DFT results

We ran r2SCAN on monoclinic intermetallic WCr5Ir6 in P2/m and found that its E_hull is 1 meV per atom, its cohesive energy is 5.94 eV atom⁻¹, its electronic DOS g(E_F) is 0.75 per eV per atom, its bare electronic specific heat coefficient γ is 21.4 mJ/(mol K²), its density is 15.89 g/cc and its formation energy E_f calculated with spin–orbit coupling (SOC) is -0.256 eV atom⁻¹. We ran r2SCAN on SmCoSi2 in Cmcm and found that its E_hull is 15 meV per atom, its electronic DOS g(E_F) is 0.46 per eV per atom, its bare electronic specific heat coefficient γ is 4.32 mJ/(mol K²) and its density is 6.62 g/cc. We ran r2SCAN on monoclinic intermetallic Mg4Pd2Ga3 in C2/m and found that its E_hull is 21 meV per atom, its cohesive energy is 3.06 eV atom⁻¹, its electronic DOS g(E_F) is 0.26 per eV per atom, its bare electronic specific heat coefficient γ is 5.58 mJ/(mol K²) and its density is 5.38 g/cc. When orthorhombic intermetallic Hf3Zn2Al3 in Cmcm is calculated with r2SCAN, the E_hull is 53 meV per atom, the cohesive energy is 4.49 eV atom⁻¹, the electronic DOS g(E_F) is 0.36 per eV per atom, the bare electronic specific heat coefficient γ is 6.80 mJ/(mol K²), the density is 8.87 g/cc and the formation energy E_f calculated with spin–orbit coupling (SOC) is -0.394 eV atom⁻¹. We ran r2SCAN on cubic TlCuCr4Se8 (thallium copper chromium selenide) in F-43m and found that its E_hull is 17 meV per atom, its cohesive energy is 3.57 eV atom⁻¹, its electronic DOS g(E_F) is 0.07 per eV per atom, its bare electronic specific heat coefficient γ is 2.1 mJ/(mol K²), its density is 6.03 g/cc and its formation energy E_f calculated with spin–orbit coupling (SOC) is -0.700 eV atom⁻¹. When La4Mg3In in R-3m is calculated with r2SCAN, the E_hull is 12 meV per atom, the cohesive energy is 3.17 eV atom⁻¹, the electronic DOS g(E_F) is 1.14 per eV per atom, the bare electronic specific heat coefficient γ is 21.52 mJ/(mol K²) and the density is 4.94 g/cc. When ScMgCu4Al2 in P4/mmm is calculated with r2SCAN, the E_hull is 61 meV per atom, the cohesive energy is 3.85 eV atom⁻¹, the electronic DOS g(E_F) is 0.30 per eV per atom, the bare electronic specific heat coefficient γ is 5.60 mJ/(mol K²) and the density is 5.48 g/cc. When NpAsSe in P21/m is calculated with r2SCAN, the E_hull is 0.0 meV per atom, the cohesive energy is 4.76 eV atom⁻¹, the electronic DOS g(E_F) is 0.06 per eV per atom, the bare electronic specific heat coefficient γ is 0.39 mJ/(mol K²), the density is 9.15 g/cc and the formation energy E_f calculated with spin–orbit coupling (SOC) is -1.450 eV atom⁻¹. We ran r2SCAN on WPt5Cu4 in P4/mmm and found that its E_hull is 32 meV per atom, its cohesive energy is 5.39 eV atom⁻¹, its electronic DOS g(E_F) is 0.59 per eV per atom, its bare electronic specific heat coefficient γ is 13.9 mJ/(mol K²), its density is 16.97 g/cc and its formation energy E_f calculated with spin–orbit coupling (SOC) is -0.183 eV atom⁻¹. When triclinic intermetallic Pd4Cu7Ag in P-1 is calculated with r2SCAN, the E_hull is 44 meV per atom, the cohesive energy is 3.94 eV atom⁻¹, the electronic DOS g(E_F) is 0.31 per eV per atom, the bare electronic specific heat coefficient γ is 8.8 mJ/(mol K²) and the density is 10.28 g/cc. When Rh2VGe in Cmcm is calculated with r2SCAN, the E_hull is 31 meV per atom, the cohesive energy is 5.36 eV atom⁻¹, the electronic DOS g(E_F) is 0.62 per eV per atom, the bare electronic specific heat coefficient γ is 5.88 mJ/(mol K²) and the density is 9.75 g/cc. We ran r2SCAN on monoclinic Hf2Ta4C3As3 in C2/c and found that its E_hull is 0.0 meV per atom, its cohesive energy is 7.18 eV atom⁻¹, its electronic DOS g(E_F) is 0.22 per eV per atom, its bare electronic specific heat coefficient γ is 6.2 mJ/(mol K²), its density is 12.69 g/cc and its formation energy E_f calculated with spin–orbit coupling (SOC) is -0.844 eV atom⁻¹. We ran r2SCAN+U on monoclinic La3Mn4CmO12 in Pm and found that its E_hull is 6 meV per atom, its electronic DOS g(E_F) is 0.10 per eV per atom, its bare electronic specific heat coefficient γ is 0.29 ×10⁻⁴ k_B/K per atom, its density is 7.35 g/cc, its net magnetic moment is 9 μB per formula unit and its formation energy E_f calculated with spin–orbit coupling (SOC) is -2.970 eV atom⁻¹. We ran r2SCAN on Sc2ZrRh3Si3 in Amm2 and found that its E_hull is 34 meV per atom, its cohesive energy is 6.03 eV atom⁻¹, its electronic DOS g(E_F) is 0.48 per eV per atom, its bare electronic specific heat coefficient γ is 10.08 mJ/(mol K²) and its density is 6.71 g/cc. We ran r2SCAN on tetragonal intermetallic Y4RuPd3 in P4/mmm and found that its E_hull is 15 meV per atom, its cohesive energy is 5.16 eV atom⁻¹, its electronic DOS g(E_F) is 0.43 per eV per atom, its bare electronic specific heat coefficient γ is 8.08 mJ/(mol K²) and its density is 7.71 g/cc. We ran r2SCAN on trigonal BaLaPt2As2 (barium lanthanum platinum arsenide) in P-3m1 and found that its E_hull is 0.0 meV per atom, its cohesive energy is 5.17 eV atom⁻¹, its electronic DOS g(E_F) is 0.22 per eV per atom, its bare electronic specific heat coefficient γ is 3.06 mJ/(mol K²), its density is 9.28 g/cc and its formation energy E_f calculated with spin–orbit coupling (SOC) is -1.306 eV atom⁻¹.